Task: estimate the DFT (r2SCAN) result for CoNi2Zn3 (space group Cmmm) (remark: metallic, and in good metals electrons carry most of the heat).
Answer: ratio of bulk to shear moduli (K/G) 2.39, longitudinal sound velocity 5.30 km/s, S-wave velocity VS 2.75 km/s, Debye sound velocity vD 3.08 km/s, Debye temp. 403 K and amorphous limit of the lattice thermal conductivity 1.2 W/mK

Q: What does DFT (r2SCAN) give for LaPt (space group Pnma)?
A: The Fermi-level density of states g(EF) in the presence of SOC is 0.54 per eV per atom and the spin-orbit-corrected cohesive energy E_coh is 5.73 eV/atom.

Task: estimate the DFT (r2SCAN) result for AgIn2AsTe2 (space group I-4m2).
Answer: phonon mean free path at which the normalized cumulative κL reaches 0.5 (BTE with r2SCAN, T = 300 K) 40.7 nm, four-phonon (4ph) share of scattering among the phonons responsible for heat transport at room temperature from the Peierls–Boltzmann equation in r2SCAN 25.0 % and increase in κL from natural abundance to isotopically pure at room temperature in r2SCAN 0.37 %

Task: estimate the r²SCAN shifted to the HSE06 gap + spin-orbit coupling result for Na2BiAsTe4 (space group P2/m).
Answer: principal refractive index at 589 nm (axis nearly normal to the ab plane) 4.76, refractive index at 589 nm for light polarized along b 5.30 and index of refraction at 8° to the a-axis for a wavelength of 589 nm 5.44